Computed values

formula & symmetry & method & result & measured \\
\hline
rhombohedral BaSrSbI & R3m & r²SCAN+rVV10 & energy above the hull (EAH) 47 meV/atom; energy of cohesion 3.69 eV per atom; D_calc 4.62 g/cm³; DFT+SOC formation energy -1.575 eV per atom & - \\
monoclinic Li4NiCo3(PO4)4 & Pm & r²SCAN+U & energy above the hull (EAH) 0.0 meV/atom; D_calc 3.79 g/cm³ & - \\
monoclinic ordered Mg1.5Zn1.5As2 & Cm & r²SCAN & energy above the hull (EAH) 69 meV/atom; energy of cohesion 2.56 eV per atom; D_calc 4.33 g/cm³ & - \\
cubic NaBa2TcH6 & Fm-3m & r²SCAN & energy above the hull (EAH) 0.0 meV/atom; energy of cohesion 3.05 eV per atom; D_calc 4.90 g/cm³ & - \\
rhombohedral ordered Ba0.25Ca0.75Br2 & R-3m & r²SCAN+rVV10 & energy above the hull (EAH) 55 meV/atom; energy of cohesion 4.04 eV per atom; D_calc 3.61 g/cm³ & - \\
trigonal BaNpTiO6 & P-31c & r²SCAN & energy above the hull (EAH) 44 meV/atom; energy of cohesion 6.38 eV per atom; D_calc 5.94 g/cm³; DFT+SOC formation energy -3.289 eV per atom & - \\
trigonal RbTlMgBr6 & P312 & r²SCAN+rVV10 & energy above the hull (EAH) 29 meV/atom; energy of cohesion 2.81 eV per atom; D_calc 4.17 g/cm³; DFT+SOC formation energy -1.254 eV per atom & - \\
trigonal Cs2AgNpI6 & P-3m1 & r²SCAN+U & energy above the hull (EAH) 0.0 meV/atom; D_calc 5.02 g/cm³ & - \\
cubic Cs2LiIr(CN)6 & Fm-3m & r²SCAN & energy above the hull (EAH) 14 meV/atom; energy of cohesion 5.60 eV per atom; D_calc 3.35 g/cm³; DFT+SOC formation energy -0.320 eV per atom & - \\
monoclinic LiTlFe2I8 & C2/m & r²SCAN+U+rVV10 & energy above the hull (EAH) 85 meV/atom; D_calc 4.69 g/cm³; DFT+SOC formation energy -0.463 eV per atom & - \\
triclinic zirconium dibromide (ZrBr2) & P-1 & r²SCAN+rVV10 & energy above the hull (EAH) 60 meV/atom; energy of cohesion 4.44 eV per atom; D_calc 5.04 g/cm³ & ZrBr2 (phase not stated): density = 5 g/cm³ \\
triclinic KMn2O4 & P-1 & r²SCAN+U & energy above the hull (EAH) 33 meV/atom; D_calc 3.74 g/cm³ & - \\
trigonal SrAgRhF6 & P312 & r²SCAN & energy above the hull (EAH) 49 meV/atom; energy of cohesion 4.16 eV per atom; D_calc 4.78 g/cm³ & - \\
tetragonal Tl2WOCl5 & I4mm & r²SCAN+U+rVV10 & energy above the hull (EAH) 14 meV/atom; D_calc 5.80 g/cm³ & - \\
orthorhombic MgPdF4 & Cmmm & r²SCAN & energy above the hull (EAH) 34 meV/atom; energy of cohesion 4.14 eV per atom; D_calc 4.57 g/cm³ & - \\
monoclinic TlAgGeBr4 & P21/m & r²SCAN+rVV10 & energy above the hull (EAH) 47 meV/atom; energy of cohesion 2.83 eV per atom; D_calc 5.61 g/cm³; DFT+SOC formation energy -0.584 eV per atom & - \\